DFT results

At the r2SCAN+U and HSE06 level, MnIn2GaO6 in P1 shows a high-frequency dielectric constant ε∞ of 4.52, an ionic part of the relative permittivity of 10.1, a n of 2.13, a birefringence of 0.154, a normal-incidence reflectance below the band gap of 0.130 and an electronic polarisability of 14.5 Å³ per formula unit.
At the HSE level, K₃YbSi₂O₇ in P6₃/mcm shows a theoretical Eg^dir of 4.55 eV.
At the r2SCAN+rVV10 level, Sn₆P₂TeSe₃ in C2/m shows a ⟨V_Bader⟩(Sn) of 22.4 Å3, a ⟨V_Bader⟩(P) of 25.5 Å3, a ⟨V_Bader⟩(Te) of 33.4 Å3 and a ⟨V_Bader⟩(Se) of 29.0 Å3.
According to r2SCAN with HSE06 band edges, a ScRh₃ contact on O-terminated diamond(100) (remark: this method failed its lab check) has an Ec − EF at the interface of 3.29 eV and an EF − Ev at the interface of 2.01 eV.